compound & space group & functional & remark & M$_{tot}$ per f.u. [μ_B] \\
\hline
Cs$_2$PtAs$_2$ & No. 63 & HSEsol & - & 0.00 \\
Ni$_3$Se$_2$S & No. 194 & r2SCAN & - & 0.00 \\
ScRuCo2C & P4/mmm & r2SCAN & other calculations of this phase find no net moment & 1.58 \\
MnFe$_2$Ni$_9$ & No. 164 & PBEsol & - & 14.45 \\